ordered HgS0.25Se0.5Te0.25 (C2, #5); r2SCAN; energy relative to the P-4m2 order: -1.318 meV/atom